compound; symmetry; system; functional; remark; result
trigonal Cs2Ge4O7; No. 164; -; DFT-r2SCAN; -; "effective mass of holes in the a–b plane 4.0 m_e; m*_h,∥c 35 m_e"
trigonal AlBGa2P4; No. 156; +3% biaxial strain parallel to (10-10), zero out-of-plane strain; DFT-HSE06; -; lowest optical-branch frequency at the BZ center (negative for an imaginary mode) 77.13 cm^-1
InNb6S8; P-3; -; DFT-r2SCAN; -; atomic volume 18.3 A^3/atom
monoclinic MnPa2S6Tl2; No. 12; -; r2SCAN+rVV10; -; "magnetic moment on the manganese atom 4.38 Bohr magnetons; magnetic moment on the protactinium atom -0.86 Bohr magnetons"
LiNbO3-type MgTiO3; R3c; Cl on O's site; DFT-HSE06; further charges may be stable; "(+/0) donor level above the valence band 4.25 eV; donor ionization energy (+/0) 0.86 eV"
monoclinic HfO2; No. 14; C–Sr complex (CO–SrHf); DFT-HSE06; -; "pairing energy (> 0 is attractive) for (C_O–Sr_Hf)^2+ from C_O^4+ + Sr_Hf^2- 2.71 eV; pairing energy (> 0 is attractive) for (C_O–Sr_Hf)^- from C_O^+ + Sr_Hf^2- 1.20 eV; pairing energy (> 0 is attractive) for (C_O–Sr_Hf)^2- from C_O^0 + Sr_Hf^2- 0.64 eV; pairing energy (> 0 is attractive) for (C_O–Sr_Hf)^3- from C_O^- + Sr_Hf^2- -0.47 eV; pairing energy (> 0 is attractive) for (C_O–Sr_Hf)^4- from C_O^2- + Sr_Hf^2- -1.73 eV"
tetragonal Bi2O4Pt; No. 130; -; DFT-r2SCAN; -; atomic volume 16.1 A^3/atom
monoclinic Ir2SeTe3Y6; No. 12; -; r2SCAN+rVV10; metallic, and in good metals electrons carry most of the heat; "ratio of bulk modulus to shear modulus 1.92; P-wave velocity V_P 4.12 km s⁻¹; speed of sound (transverse waves) 2.28 km s⁻¹; average speed of sound 2.54 km s⁻¹; Debye characteristic temperature 253 K; theoretical minimum κ_L 0.54 W/mK"